First-principles data

With HSE06+D3(BJ), we obtain for As2OSeS (P1) (ε_biax = -0.8% in the (010) plane) a computed direct gap E_g,dir of 1.491 eV, a total energy per atom referenced to zero strain of 0.348 meV per atom and an average in-plane stress (tensile positive) of -0.359 GPa.

Calculations on Se2O2F2 (C2) with r2SCAN+rVV10 yield an average net Bader charge per Se atom of 1.66 e, an average net Bader charge per O atom of -1.02 e and an average net Bader charge per F atom of -0.64 e.

Calculations on Al25.9Si15.9O33.2N25 glass with r2SCAN+rVV10 (remark: a learned potential made the glass) yield a k_min(300 K) in the Cahill-Pohl model of 1.4 W/(m·K), a Cahill-Pohl lower limit to the thermal conductivity at high T of 2.0 W/(m·K), a longitudinal wave velocity of 8.46 km s⁻¹ and a v_T of 4.74 km s⁻¹.

Calculations on bismuth scandate (BiScO3) (R3m) with DFT (r2SCAN) yield an average electron effective mass of 0.34 m_0.

Calculations on Sc4RuNi2Zn (R-3m) with r2SCAN+rVV10 yield a DOS within ~0.2 eV of E_F of 0.557 states/eV per atom.

Calculations on Rb3MoBr6 (P2_1/c) with r2SCAN+U+rVV10 yield an enthalpy of formation of -1.56 eV/atom.

Calculations on Cs4CaF5 (I4/m) with DFT (r2SCAN) yield an electron population outside the atomic regions per formula unit of 0.30.

With DFT (r2SCAN), we obtain for LaYPdZn (Amm2) a resistivity × MFP, worst axis of 19.0 ×10⁻¹⁶ Ω m².

Calculations on ZrSnTe (P4/nmm) with DFT (PBEsol) (remark: doubtful) yield a DOS within ~0.2 eV of E_F of 0.212 states/eV per atom.

Calculations on holes in matlockite-type SrClF (P4/nmm) with HSE06+SOC yield a peak τ-scaled power factor σS²/τ at 300 K of 10 ×10¹⁰ W/(m K² s), a peak τ-scaled power factor σS²/τ at 600 K of 22 ×10¹⁰ W/(m K² s) and a peak τ-scaled power factor σS²/τ at 900 K of 26 ×10¹⁰ W/(m K² s).

Calculations on Ba3ZnSb2O9 (P6_3/mmc) with DFT (r2SCAN) yield an electron mass m* in the basal (ab) plane of 0.33 m_0 and an electron effective mass along c of 0.34 m_0.

Calculations on ScPtZn2 (Pmmn) with DFT (r2SCAN) yield an interband ε_2 at 3 eV of 13 and an interband ε_2 at 5 eV of 9.3.

With DFT (PBEsol), we obtain for SrHfF6 (Fm-3m) (initial symmetry R-3) a computed band gap of 7.35 eV.

Calculations on AgCuCrF6 (C2/c) (300 K) with r2SCAN+U yield a median speed of the phonons responsible for heat conduction along the easiest heat-flow direction of 1.3 km s⁻¹ and a median τ of heat-carrying phonons along the κ_max direction of 3.1 ps.

With hybrid DFT (HSE06), we obtain for the O 1s photoelectron line of cubic Cu3B7O13Cl boracite an E_B referred to the valence-band maximum (VBM) of 528.79 eV.

With DFT (r2SCAN), we obtain for SrIrIn4 (Pmma) a computed electronic band gap E_g with SOC included of 0.00 eV.

With DFT (r2SCAN), we obtain for ZrCoRuSn (F-43m) a Sn 5s electron count per atom (filled states) of 1.3, a DOS-weighted average of E − E_F over occupied Sn 5s states of -8.72 eV, a Sn 5p electron count per atom (filled states) of 2.9 and a DOS-weighted average of E − E_F over occupied Sn 5p states of -3.89 eV.

With a dielectric-dependent hybrid+SOC, we obtain for KTaO3/AgTaO3 on SrTi0.75Ge0.25O3(001) (remark: this method failed a lab check: barrier for electrons) a ΔE_c (AgTaO3 relative to KTaO3) of 0.219 eV.

With DFT (r2SCAN), we obtain for Y5Ni2Au2 (Cmce) a plasma frequency of 2.08 eV, an rms electron group velocity at E_F of 2.44 ×10⁵ m/s, a bulk resistivity × electron mean free path of 30.6 ×10⁻¹⁶ Ω m², a ħω_p,min of 1.65 eV, an ω_p,max of 2.32 eV and a resistivity scaling figure of merit ρλ for the best axis of 25.7 ×10⁻¹⁶ Ω m².

Calculations on Ba3V(BO3)3 (R-3) with r2SCAN+U yield a nearest-neighbour B–O distance of 1.37 Å, a nearest-neighbour V–O distance of 2.02 Å and a nearest-neighbour Ba–O distance of 2.70 Å.

Calculations on CsAgPSe3 (P21/c) with r2SCAN+rVV10 yield a heat capacity per unit mass at constant volume and 298 K of 0.274 kJ/(kg K).

With r2SCAN with HSE06 band edges, we obtain for a chlorine-on-oxygen substitution in tellurium trioxide (TeO3) (R-3c) (host decomposition products as atomic reservoirs) (remark: further charges may be stable) an E_form (E_F at midgap) of 2.53 eV.

With DFT (r2SCAN), we obtain for the (001) surface of Sr4BiSe2I (I4/mmm) a surface formation energy of 0.33 J/m^2.

Calculations on LaYAg (I4mm) with DFT (r2SCAN) yield a reflectance (λ = 450 nm) of 54 %, a reflectance (λ = 550 nm) of 58 %, a reflectance (λ = 633 nm) of 61 % and a reflectance (λ = 650 nm) of 61 %.